Y3LuGa4 (Cm, monoclinic) | LAK | calculated band gap: 0.00 eV
Rb2MgHf2Se6 (C2/m, monoclinic) | r2SCAN+rVV10 | electrons per atom (filled shells, Rb 4p): 6.0 | band centre from the valence band top (filled shells, Rb 4p): -11.01 eV | electrons per atom (filled shells, Hf 5d): 2.6 | electrons per atom (filled shells, Se 4p): 4.9 | band centre from the valence band top (filled shells, Se 4p): -2.16 eV
ZrCu3Zn2 (P63/mmc, hexagonal) | r²SCAN | colour CIELAB (L*): 79 | colour CIELAB (a*): 4 | colour CIELAB (b*): 9 | colour CIELAB (C*): 10
Cs2CdGeS4 (Fddd) | r2SCAN+rVV10 | electrons per atom (filled shells, Cs 5p): 6.0 | band centre from the valence band top (filled shells, Cs 5p): -7.89 eV | electrons per atom (filled shells, Cd 4d): 10 | band centre from the valence band top (filled shells, Cd 4d): -7.60 eV | electrons per atom (filled shells, Ge 4s): 1.2 | band centre from the valence band top (filled shells, Ge 4s): -9.61 eV
Co3Te4I2 (P-3m1, trigonal) | r2SCAN+D4 | volume: 24.4 Å³/atom
copper(I) dichromate (Cu2Cr2O7) (C2/c, monoclinic) | r2SCAN+U | nearest neighbours (Cr–O): 1.63 Å | nearest neighbours (Cu–O): 1.92 Å
perovskite GdVO3 | PBEsol+U | static permittivity: 20.2
Hf2Pd2InBi(001) slab (I-42d, tetragonal), terminated by 2 Pd over Hf2InBi | r²SCAN | work function: 3.82 eV
Sc4SbTe4 (C2/m, monoclinic), -1% uniaxial strain parallel to [001] | PBEsol | lowest optical phonon at the zone centre (negative if imaginary): 61.28 cm⁻¹
I-42d CuGaSe2(101) with a R-3m LiRhO2(10-14) overlayer | r2SCAN+rVV10 with HSE06 band edges | valence offset (film less substrate): -0.619 eV | conduction offset (film less substrate): 1.40 eV
T′-lanthanum cuprate (I4/mmm, tetragonal), +3% (110) biaxial strain | PBEsol+DMFT (remark: doubtful: the run may have ended in a false, metastable or unconverged electronic or spin state) | largest lasting moment of a d shell in the paramagnet: 0.103 μB | largest instantaneous moment of a d shell: 0.678 μB | mass enhancement of the quasiparticles: 1.226
Rb3AuGe4 (Pmmn, orthorhombic) | evGW0 from r2SCAN | least direct gap by evGW0: 1.84 eV